First-principles data

The point defect Al_Zn in smithsonite (ZnCO3) (No. 167) (in the growth limit that most favours this defect) was studied in r2SCAN with HSE06 band edges (remark: further charges may be stable), where its formation energy (E_F = E_g/2) equals 0.42 eV.

Within r2SCAN+rVV10 with HSE06 band edges, the point defect H_i in BeCd3Te4 (No. 121) (in the growth limit that most favours this defect) is found to have a formation energy (E_F = E_g/2) of 1.84 eV.

Within r2SCAN with HSE06 band edges, the point defect Sn_Ga in Ga4SiO8 (No. 12) (4i, frac. coords. 0.24 0 0.64, growth conditions minimizing the defect's E_form) (remark: further charges may be stable) is found to have a formation energy (E_F = E_g/2) of -0.08 eV.

The point defect Va_H in C7H14ClN10NdO6 (No. 2) (Wyckoff 2i, x = 0.48, y = 0.34, z = 0.74, at equilibrium with the decomposition phases) was studied in r2SCAN+rVV10 with HSE06 band edges (remark: further charges may be stable), where its formation energy (E_F = E_g/2) equals 1.11 eV.

The point defect Va_Ti in Ti3Y4GeO14 (No. 166) (in the growth limit that most favours this defect) was studied in r2SCAN with HSE06 band edges, where its formation energy (E_F = E_g/2) equals 4.06 eV.

Within r2SCAN with HSE06 band edges, Mg vacancy in Mg2GeSiN4 (Pmn21) (in the growth that favours it most) is found to have a formation energy (E_F = E_g/2) of 4.78 eV.

Within r2SCAN with HSE06 band edges, the point defect Va_Zn in ZnAg2GeSe4 (No. 82) (in the growth limit that most favours this defect) (remark: further charges may be stable) is found to have a formation energy (E_F = E_g/2) of 0.71 eV.

Interstitial H in Ge2P2S6 (Pc) (in the growth that favours it most) was studied in r2SCAN+rVV10 with HSE06 band edges, where its formation energy (E_F = E_g/2) equals 1.61 eV.